DFT results

tetragonal strontium nickel arsenide (SrNi₂As₂) (space group I4/mmm) by HSE06 hybrid DFT -> cell volume V (10 atoms) 174.2 Å³
Sm(SeO3)F (space group P21/m) by r2SCAN meta-GGA -> cell volume V (12 atoms) 214.6 Å³
scheelite-type yttrium chromate(V) by r2SCAN meta-GGA -> cell volume V 281.5 Å³, number of atoms in the cell 24, volume per atom 11.73 Å³
trigonal hafnium tin vanadium sulfide (HfSnVS₆) (space group P312) by vdW-DF-C09 -> cell volume V (Z = 1) 182.3 Å³
rhombohedral barium fluorotitanate (space group R3̄m) by r2SCAN meta-GGA -> cell volume V (hexagonal axes, 24 atoms) 342.2 Å³
Ca2CdSeO6 (space group R-3) by SCAN+rVV10 -> cell volume V (hexagonal axes, Z = 3) 360.3 Å³
monoclinic cadmium bismuth iodide (CdBiI) (space group P2₁/m) by r2SCAN+D3(BJ) -> cell volume V 216.0 Å³, number of atoms in the cell 6, volume per atom 35.99 Å³
Heusler MnNi₂Sn (space group Fm3̄m) by PET-OMat-S (machine-learned potential) -> cell volume V (Z = 4) 220.7 Å³